Simulation summary

rhombohedral Ga4N3P (space group R3m) by r2SCAN+rVV10 -> D(E) averaged from about 0.2 eV below to about 0.2 eV above EF 0.050 states/eV per atom
monoclinic Au3Zn7Cu (space group Cm) by HSE -> calculated bandgap energy 0.00 eV
tetragonal SrPd4Si4 (space group I4/m) by r²SCAN -> bulk elastic modulus 118 GPa
orthorhombic Rh6AgGa5 (space group Cmmm), (010) facet by r²SCAN -> specific surface energy 1.57 J m⁻²
cubic ordered Ga0.75Al0.25Sb (space group P-43m), Sb vacancy defect (Vac(Sb)) by r2SCAN+rVV10 with HSE06 band edges (remark: further charges may be stable) -> ZPL position for electron capture by a center of charge -2 0.55 eV, Franck-Condon shift dFC for capture of an electron by a center of charge -2 0.30 eV, average phonon energy for electron capture in charge state -2 17 meV, Huang–Rhys factor (lower bound) for electron capture in the -2 charge state 17.5, classical activation energy for non-radiative electron capture by a centre of charge -2 0.05 eV
orthorhombic NbRuP (space group Pnma) by MACE-MPA-0 (machine-learned potential) -> V/N 14.3 Å³ per atom
YbHg (110) on a Ta2Te3 (20-1) substrate by r2SCAN+rVV10 -> ideal work of separation 1.15 J m⁻², shortest nearest-neighbour distance across the interface 2.92 Å, ΔΦ (YbHg relative to Ta2Te3) -1.35 eV
Sc2Ti2O7 (space group Fd-3m) by r²SCAN -> density 4.20 g/cc, cohesive energy 6.88 eV atom⁻¹
cubic Ca4Ir7As6 (space group Im-3m) by r²SCAN -> imaginary part of the interband dielectric function at 0.5 eV 40, imaginary part of the interband dielectric function at 0.75 eV 25, imaginary part of the interband dielectric function at 1 eV 20, imaginary part of the interband dielectric function at 1.25 eV 16, imaginary part of the interband dielectric function at 1.5 eV 23, imaginary part of the interband dielectric function at 2 eV 18
hexagonal YbCuGe (space group P63/mmc) by r²SCAN -> elastic stiffness C11 173 GPa, elastic stiffness C12 58.2 GPa, elastic stiffness C13 58.8 GPa, elastic stiffness C33 60.9 GPa, elastic stiffness C44 48.5 GPa
Mn2IrN (space group P-6m2) by GGA-PBEsol -> D(E) averaged from about 0.4 eV below to about 0.4 eV above EF 0.989 states/eV per atom
YIn(AsO4)2 (space group I-4m2) by r²SCAN -> highest electromechanical coupling k² in the thickness-shear mode 0.1 %, maximum effective transverse piezoelectric coefficient e31,f 0.08 C/m2, maximum piezoelectric energy-harvesting figure of merit (FOM) 0.08 GPa
W10O29 (space group P2/m) by r2SCAN+D4 -> net spin moment 0.00 μ_B/atom
tetragonal Co4NiPt3 (space group I4/mmm), double counting: fixed, bands: r2scan, kelvin: 600 by r2SCAN+DMFT at 600 K with a fixed double counting -> magnetic-ion contribution to the states at the poorer edge of the DMFT gap (0 if there is no gap or a wide band sets it) 0.00 %
orthorhombic CaGa2Se2Te2 (space group Cccm) by GGA-PBEsol -> lowest zone-center optical phonon frequency (negative if imaginary) 36.73 cm^-1
tetragonal SrLa5 (space group P4/mmm) by r²SCAN (remark: metallic, and in good metals electrons carry most of the heat) -> bulk-to-shear modulus ratio 1.36, compressional wave velocity 2.73 km s⁻¹, shear-wave speed cs 1.66 km s⁻¹, Debye sound velocity vD 1.84 km s⁻¹, Debye characteristic temperature 158 K, lower limit of lattice thermal conductivity 0.28 W/m·K
orthorhombic Ag2CdGeS4 (space group Pmn21) by DD-RSH-CAM with spin-orbit coupling -> calculated bandgap energy 2.28 eV [measured: Ag2CdGeS4 (orthorhombic): band gap 2.32 eV]
monoclinic U2W2C3 (space group C2/m) by r²SCAN -> principal EFG component Vzz at the W site -23.0 ×10²¹ V/m², ηQ(W) 0.67
orthorhombic BaV2O6·H2O (space group P212121) by SCAN -> calculated lowest direct bandgap 3.56 eV
BL HfTiTe4 by r2SCAN+rVV10 -> kn 54.6 GPa/nm, interlayer shear force constant per unit area 21.3 GPa/nm, z_min(upper-layer nuclei) − z_max(lower-layer nuclei) 3.22 Å
ScTaP2 (space group P4/mmm) by HSE -> D(E) averaged from about 0.2 eV below to about 0.2 eV above EF 0.367 states/eV per atom, average band velocity magnitude at EF 9.106 10⁵ m/s
orthorhombic Mg2UTeO8 (space group Cmmm) by r²SCAN -> distance to the convex hull 40 meV/atom, cohesive energy 5.29 eV atom⁻¹, density 6.35 g/cc, formation enthalpy with spin-orbit coupling -2.478 eV atom⁻¹
monoclinic SrCoAs2O7 (space group P21/c) by r2SCAN+U -> rms atomic displacement of strontium per Cartesian direction at 0 K 0.042 Å, rms atomic displacement of cobalt per Cartesian direction at 0 K 0.043 Å, rms atomic displacement of arsenic per Cartesian direction at 0 K 0.036 Å, rms atomic displacement of oxygen per Cartesian direction at 0 K 0.060 Å
amorphous As32Se43Te25 by r2SCAN+rVV10 (remark: a learned potential made the glass) -> density 4.835 g/cc, E-modulus 16.536 GPa, mean coordination 2.353, avg. bond length 2.518 Å, formation energy 0.017 eV atom⁻¹
monoclinic Y4GeAs2S (space group P2/m) by r²SCAN -> R(450 nm) 34 %, R(550 nm) 34 %, R(633 nm) 34 %, R(650 nm) 34 %
tetragonal BeSc2SiN4 (space group I-42m) by PET-OMat-S (machine-learned potential) -> bulk elastic modulus 152 GPa
orthorhombic Fe3Rh2Pt3 (space group Immm) by r²SCAN -> principal EFG component Vzz at the Rh site -1.82 ×10²¹ V/m²
NaZnBi (space group Pnma), (013) surface by r2SCAN+rVV10 -> specific surface energy 0.45 J m⁻²
trigonal Bi4CuTe7 (space group P-3m1) by r2SCAN+rVV10 -> density of states at the Fermi level with spin-orbit coupling 0.59 per eV per atom
orthorhombic Ca2InGe (space group Amm2) by r²SCAN -> energy width ΔE of the hyperbolic window 0.55 eV, mean imaginary dielectric constant ε₂ due to interband transitions at wavelengths of 800 to 2500 nm 7.5
tetragonal CaPd2SiP (space group I4mm), (100) facet, 4.1 Å thick by HSE (remark: doubtful) -> WF 3.83 eV
monoclinic Cs3SmP2S8 (space group P21/c) by r2SCAN+rVV10 shifted to the HSE06 gap -> refractive index n (λ → ∞) 2.09, optical dielectric constant 4.36, real part of the complex refractive index at 589 nm 2.16, long-wavelength Δn 0.056, birefringence (λ = 589 nm) 0.069, V-number 20